Task: estimate the DFT-r2SCAN result for ScHfNiCu in F-43m, No. 216.
Answer: unit cell volume (16 atoms) 259.4 Å³

Task: estimate the PET-OMat-S (machine-learned potential) result for Mg4La4CdAg3In4 in P-43m, No. 215.
Answer: volume of the conventional unit cell 408.4 Å³ and number of formula units Z 1

Q: What does r2SCAN+rVV10 give for HgBrCl in Pnma?
A: The unit-cell volume (12 atoms) is 346.6 Å³.

Q: What does DFT-r2SCAN give for fluorite-type AuGa2?
A: The volume of the conventional unit cell (Z = 4) is 227.9 Å³.

Q: What does DFT-PBEsol give for dicalcium cuprate in Immm, No. 71?
A: The unit-cell volume (Z = 2) is 147.3 Å³ and the volume per atom is 12.27 Å³.

Task: estimate the DFT-PBEsol result for Cu2SiSe3 in P21/c, No. 14.
Answer: conventional cell volume 481.9 Å³ and number of formula units Z 4

Task: estimate the DFT (LDA) result for Ti8NbSi2 in Pbam, No. 55.
Answer: volume of the conventional unit cell 340.6 Å³, number of formula units Z 2 and volume per atom 15.48 Å³

Task: estimate the DFT-PBEsol result for CuMn2SnO6 in R3, No. 146.
Answer: cell volume V (hexagonal axes) 309.2 Å³ and number of atoms in the cell 30

Task: estimate the MACE-MPA-0 (machine-learned potential) result for CdZn3TeSe3 in Pm, No. 6.
Answer: volume of the unit cell 213.5 Å³, number of formula units Z 1 and volume per atom 26.69 Å³

Task: estimate the DFT-r2SCAN result for LiNb2O4N in Cmcm.
Answer: unit cell volume (Z = 4) 401.0 Å³ and volume per atom 12.53 Å³

Task: estimate the DFT-HSE06 result for AuZn2Ga in P4/mmm, No. 123.
Answer: unit cell volume (Z = 1) 64.89 Å³

Q: What does DFT-PBEsol give for NiAl5 in R-3c, No. 167?
A: The volume of the unit cell (hexagonal axes, 36 atoms) is 528.2 Å³.

Task: estimate the r2SCAN+rVV10 result for K2La2ZnS5 in P3m1, No. 156.
Answer: volume of the conventional unit cell 268.6 Å³, number of atoms in the cell 10 and volume per atom 26.86 Å³

Task: estimate the DFT-PBE result for In2AsSb in P-4m2, No. 115.
Answer: unit cell volume (4 atoms) 132.0 Å³ and volume per atom 33.00 Å³

Q: What does DFT-r2SCAN give for fluorite-type manganese difluoride?
A: The cell volume is 137.2 Å³, the number of formula units Z is 4 and the volume per atom is 11.43 Å³.

Q: What does r2SCAN+rVV10 give for Fe4VSe5 in C2/m, No. 12?
A: The conventional cell volume is 415.0 Å³ and the number of formula units Z is 2.

Q: What does DFT-HSE06 give for α′-Ag3In in Pm-3m, No. 221?
A: The cell volume is 74.66 Å³, the number of formula units Z is 1 and the volume per atom is 18.66 Å³.

Q: What does r2SCAN+rVV10 give for TaFe2As3 in P21/m, No. 11?
A: The unit cell volume (24 atoms) is 368.9 Å³.

Q: What does DFT-r2SCAN give for Nb6TcAu in Pm-3, No. 200?
A: The unit cell volume is 139.8 Å³ and the number of formula units Z is 1.

Task: estimate the DFT-HSE06 result for MoSi2-type Zr2Pd in I4/mmm, No. 139.
Answer: volume of the unit cell (6 atoms) 119.9 Å³

Task: estimate the DFT-r2SCAN result for PaTiAsH in P4/nmm, No. 129.
Answer: unit-cell volume 128.0 Å³, number of atoms in the cell 8 and volume per atom 16.00 Å³

Q: What does DFT-r2SCAN give for HPbOBr in Pnma, No. 62?
A: The volume of the unit cell (Z = 4) is 307.5 Å³ and the volume per atom is 19.22 Å³.

Task: estimate the PBEsol+U result for Zn2SSe in P-4m2, No. 115.
Answer: unit cell volume 83.26 Å³ and number of formula units Z 1

Task: estimate the DFT-PBEsol result for Ti4Nb4Zn in I4/mmm.
Answer: conventional cell volume 296.3 Å³, number of formula units Z 2 and volume per atom 16.46 Å³